Simulation summary

monoclinic NiInSe2 (space group Cc, #9); r²SCAN; energy above hull (E_hull): 80 meV/atom; energy of cohesion: 3.47 eV atom⁻¹; DOS at the Fermi level: 0.16 per eV per atom; bare electronic specific heat coefficient γ: 1.56 mJ/(mol K²); mass per unit volume: 5.73 g/cm3